W₉O₂₅Cl₄ (P-1, no. 2) was studied in DFT-r2SCAN, where its unit cell volume (76 atoms) equals 1671 Å³.
Within rev-vdW-DF2, Sb2PoSe2 (R-3m) is found to have a unit cell volume (hexagonal axes) of 444.1 Å³, a number of atoms in the cell of 15 and a volume per atom of 29.61 Å³.
Within MACE-MPA-0+D3(BJ) (machine-learned potential), In2Al2PBi3 (Pmm2) is found to have a unit cell volume of 248.9 Å³ and a number of atoms in the cell of 8.
Within DFT-r2SCAN, LaRuGeSi (P2₁/m, no. 11) is found to have a unit cell volume (8 atoms) of 157.7 Å³.